According to r2SCAN+U, LaCoB3O7 (Cmme) has a second-order elastic constant C<sub>11</sub> of 369 GPa, a second-order elastic constant C<sub>12</sub> of 133 GPa, a second-order elastic constant C<sub>13</sub> of 96.4 GPa, a second-order elastic constant C<sub>22</sub> of 438 GPa, a second-order elastic constant C<sub>23</sub> of 109 GPa and a second-order elastic constant C<sub>33</sub> of 366 GPa. At the DFT-r2SCAN level, tetragonal Li<sub>2</sub>Cu<sub>2</sub>O(SO<sub>4</sub>)<sub>2</sub> (P4<sub>2</sub>) shows a second-order elastic constant C<sub>11</sub> of 66.2 GPa, a second-order elastic constant C<sub>12</sub> of 11.8 GPa, a second-order elastic constant C<sub>13</sub> of 24.0 GPa, a second-order elastic constant C<sub>33</sub> of 145 GPa, a second-order elastic constant C<sub>44</sub> of 17.5 GPa and a second-order elastic constant C<sub>66</sub> of 30.9 GPa. According to DFT-r2SCAN, monoclinic Sc<sub>3</sub>Ga<sub>3</sub>Al (C2/m) has a second-order elastic constant C<sub>44</sub> of 70.2 GPa, a second-order elastic constant C<sub>55</sub> of 54.0 GPa, a second-order elastic constant C<sub>66</sub> of 61.1 GPa, a second-order elastic constant C<sub>15</sub> of 2.7 GPa, a second-order elastic constant C<sub>25</sub> of 0.3 GPa and a second-order elastic constant C<sub>35</sub> of 1.0 GPa. At the r2SCAN+rVV10 level, orthorhombic La<sub>2</sub>NiBi (Pnma) shows a second-order elastic constant C<sub>44</sub> of 34.0 GPa, a second-order elastic constant C<sub>55</sub> of 27.7 GPa and a second-order elastic constant C<sub>66</sub> of 34.5 GPa.